DFT results

According to r2SCAN+rVV10, Cs2PuO2Br4 [C2/m] has an on-site magnetic moment m_Pu of 1.64 Bohr magnetons and an on-site magnetic moment m_O of -0.10 Bohr magnetons. At the r2SCAN level, La2TiP2N6 [R-3m] shows a volume of 12.7 Å³ per atom. At the r2SCAN+U level, KTl2PuF6 [P-1] shows an opposite-spin valence band edge below the VBM of 3.26 eV and an opposite-spin CBM relative to the overall CBM of 0.07 eV. When Ga2O3 (β, C2/m) is measured, the band gap is 4.85 eV (approximate). According to HSE06, bixbyite Ga2O3 has a calculated band-gap energy of 4.32 eV. According to r2SCAN, LiAg3Cl6 [Cmmm] has an interband ε2 at 0.5 eV of 31, an interband ε2 at 0.75 eV of 16, an interband ε2 at 1 eV of 7.2, an interband ε2 at 1.25 eV of 2.3, an interband ε2 at 1.5 eV of 0.82 and an interband ε2 at 2 eV of 2.3. According to r2SCAN+rVV10 with HSE06 band edges, N on S's site in Bi2OS2 [P4/nmm] (site 2c at 0.25 0.25 0.39, in the growth that favours it most) (remark: further charges may be stable) has a formation energy with the Fermi level at midgap of 3.07 eV. At the r2SCAN+rVV10 level, Sr3SnN [C2/m] shows an electron effective mass along b of 0.24 m₀, a me* at 20° from the ab-plane normal of 0.29 m₀ and an electron effective mass at 5° from [10−1] of 0.36 m₀. At the r2SCAN level, Sr6ZnAl [I4/mmm] shows a bulk elastic modulus of 18 GPa. Experimentally, PoO2 (Fm-3m) has a density of 8.96 g/cm³. At the r2SCAN level, PoO2 [Fm-3m] shows a shear modulus μ of 83.3 GPa, a Young modulus of 217 GPa, a Poisson's ratio σ of 0.30, a crystallographic density Dx of 9.87 g/cm3, a bulk modulus B of 185 GPa and a universal anisotropy of 0.70. At the r2SCAN level, Mg4AuZn3 [R-3m] shows a number of electrons in occupied 5d states per Au atom of 9.8, a band center ε_5d − EF of occupied Au states of -5.29 eV, a number of electrons in occupied 3d states per Zn atom of 10 and a band center ε_3d − EF of occupied Zn states of -7.74 eV. According to HSE06, a (110) slab of Ti4Ga5Sn [P4/m] (17.9 Å thick layer) has a work function Φ of 3.57 eV. According to HSE06, ordered Sr0.5Ca0.5N6 [F222] has a calculated band-gap energy of 4.88 eV. According to r2SCAN, Hg4As2O7 [Pnma] has a mh* (∥ b) of 0.51 m₀, an effective hole mass along the crystallographic c axis of 0.79 m₀ and a hole effective mass along a of 3.7 m₀. According to r2SCAN, Zr6MnIn2 [P-62m] has a magnetic moment of 0.00 Bohr magnetons per atom. According to r2SCAN with HSE06 band edges, a vacant P site in Li2Mg2P3O9N [P213] has a (2-/3-) triple acceptor level above the valence band of 4.12 eV and a (2-/3-) triple acceptor level below the conduction band of 3.34 eV. At the r2SCAN level, Er6Ni2Ga [Immm] shows a shear modulus μ of 28.2 GPa, a Young modulus of 74.1 GPa, a Poisson's ratio σ of 0.31, a crystallographic density Dx of 9.39 g/cm3, a bulk modulus B of 65.7 GPa and a universal anisotropy of 0.19. According to r2SCAN, delafossite AgScO2 has a r2SCAN phonon thermal conductivity in the a direction at room temperature from Boltzmann transport theory of 21.28 W m-1 K-1, a b-axis lattice thermal conductivity at room temperature from the Boltzmann transport equation with r2SCAN of 21.28 W m-1 K-1, a c-axis phonon thermal conductivity κph at room temperature (Boltzmann transport equation, r²SCAN meta-GGA) of 29.29 W m-1 K-1, a cutoff MFP giving half of the total lattice thermal conductivity at room temperature by the BTE with the r2SCAN meta-GGA of 48.1 nm, a direction-averaged phonon thermal conductivity of the isotopically pure crystal at room temperature from the Boltzmann transport equation with r2SCAN of 24.09 W m-1 K-1 and a fractional four-phonon contribution to the inverse lifetime of heat-carrying phonons at room temperature from Boltzmann transport theory at the r2SCAN level of 15.9 %. At the r2SCAN level, RbGdF4 [P4/mmm] shows an electron effective mass mn* (density of states) of 13 m₀, an effective density of states for electrons at room temperature of 1.2e+21 cm⁻³, an energy difference from the first conduction band to the next with the same spin of 0.00 eV, an exchange splitting between the conduction band minima of the two spin channels of 0.61 eV, a hole eff. mass of 2.9 m₀ and a hole DOS mass mdh of 3.1 m₀. At the PET-OMat-S (machine-learned potential) level, AuInSn [P63mc] shows a lowest zone-centre optic mode frequency (negative when imaginary) of 29.48 cm-1. At the r2SCAN level, InTi4N2S [P-6m2] shows a reflectivity (450 nm) of 48 %, a reflectivity (550 nm) of 54 %, a reflectivity (633 nm) of 56 % and a reflectivity (650 nm) of 57 %. According to r2SCAN shifted to the HSE06 gap, Ba3WO6 [C2/m] has a direct absorption edge (α = 1 μm⁻¹) of 4.67 eV, a calculated absorption onset energy minus bandgap of 0.63 eV, a direct absorption edge (α = 10 μm⁻¹) of 5.01 eV, a direct-transition absorption coefficient α(589 nm) of 0.00 per μm and an ideal solar cell efficiency for a 0.5 μm thick absorber with direct absorption only of 0.0 %. According to r2SCAN+U, CuNiRhO4 [Imma] has an on-site magnetic moment m_Cu of 0.57 Bohr magnetons, an on-site magnetic moment m_Ni of -1.48 Bohr magnetons and an on-site magnetic moment m_Rh of 0.40 Bohr magnetons. At the r2SCAN level, CoRh2Zn [P4/mmm] shows a bare plasma frequency ωpl of 5.19 eV, a r.m.s. Fermi speed of 4.70 ×10⁵ m/s, a ρλ of 11.6 ×10⁻¹⁶ Ω m², a min. plasma freq. of 4.91 eV, a maximum Drude plasma frequency of 5.32 eV and a ρλ product along the best axis of 10.4 ×10⁻¹⁶ Ω m². At the r2SCAN level, TiAl [I41/amd] shows an Al quadrupolar coupling constant CQ (absolute value) of 6.49 MHz and a highest nuclear quadrupole resonance frequency of aluminum of 1.95 MHz. According to r2SCAN+U, LaMn4O(BO3)3 [Cm] has an average Bader charge of La of 2.16 e, an average Bader charge of Mn of 1.56 e, an average Bader charge of B of 2.40 e and an average Bader charge of O of -1.56 e. At the r2SCAN+SOC level, electrons in the conduction band of Ba2ZnF6 [Cmce] shows a thermoelectric power (TEP) at 900 K with doping of 1e+18 per cubic centimetre of -577 μV/K, a thermoelectric power (TEP) at 900 K with doping of 1e+19 per cubic centimetre of -380 μV/K, a thermoelectric power (TEP) at 900 K with doping of 1e+20 per cubic centimetre of -192 μV/K and a thermoelectric power (TEP) at 900 K with doping of 1e+21 per cubic centimetre of -58 μV/K. According to PBEsol, Cr2Ir2C [R-3m] has an E_f of -0.21 eV atom⁻¹. At the r2SCAN level, Cr9Ga2Si [P42/mmc] shows an E_f of -0.01 eV atom⁻¹. According to r2SCAN, a complex of substitutional P and substitutional S in cubic diamond (C) (remark: P_C–S_C(+3) may not be converged) has a binding energy ((P_C-S_C)³⁺ from P_C⁺ + S_C²⁺, positive means attraction) of -3.25 eV. According to HSE06, a (100) slab of TiRhSi [Pnma] (6.2 Å thick layer) has a calculated band-gap energy of 0.00 eV. According to r2SCAN+rVV10, LaHfSbO6 [P312] has an E_f of -3.00 eV atom⁻¹. According to r2SCAN, Nb2Co2GeGa [Pmc21] (in the Nb2Co2GeSi lattice) has a D(E) averaged from about 0.4 eV below to about 0.4 eV above EF of 0.636 states/eV per atom.